Simulation summary

amorphous Zr62Si26Ti12 by r²SCAN (remark: a learned potential made the glass; this method failed its lab check) → total thermal conductivity at 300 K 4.45 W/(m K), electronic thermal conductivity at 300 K 3.91 W/(m K), vibrational thermal conductivity at 300 K 0.53 W/(m K)